DFT results

r2SCAN+SOC predicts that monoclinic Fe2 P3 S1 (#6) has a spin magnetization of 0.05 T.
r2SCAN gives ZrSn2 (Fddd) an average Bader volume of Zr of 16.9 Å³ and an average Bader volume of Sn of 25.8 Å³.
DD-RSH-CAM predicts that Va_{Sb} in tetragonal double perovskite Sr₂GaSbO₆ has a (4-/5-) defect level above the top of the valence band of 3.36 eV and a (4-/5-) defect level below the bottom of the conduction band of 1.26 eV.
r2SCAN+rVV10 predicts that rhombohedral Ca3 I8 Pb1 (#166) has a C11 of 30.3 GPa, a C12 of 9.8 GPa, a C13 of 7.9 GPa, a C33 of 18.6 GPa, a C44 of 5.3 GPa and a C14 of 0.4 GPa.